Simulation summary

the silver thallium indium iodide Ag₂TlInI₄ in I422 was studied in PBEsol, where its unit-cell volume equals 505.4 Å³, its number of atoms in the cell equals 16 and its volume per atom equals 31.59 Å³. Within LDA, wurtzite beryllia in P6₃mc is found to have a unit cell volume (Z = 2) of 27.11 Å³ and a volume per atom of 6.778 Å³.